Calculated properties

Sc3RuCoAl4 (P-6) was studied in r2SCAN meta-GGA, where its unit cell volume (9 atoms) equals 151.5 Å³.
Within DFT (PBEsol), VWCP (R3m, No. 160) is found to have a volume of the conventional unit cell (hexagonal axes, Z = 3) of 141.9 Å³.
Pd<sub>4</sub>Ag<sub>2</sub>MgZn (P4/mmm, No. 123) was studied in optB86b-vdW, where its volume of the unit cell (8 atoms) equals 122.6 Å³.
Within DFT (PBEsol), Hf<sub>2</sub>Se (P6<sub>3</sub>/mmc, No. 194) is found to have a unit cell volume of 121.7 Å³, a number of atoms in the cell of 6 and a volume per atom of 20.29 Å³.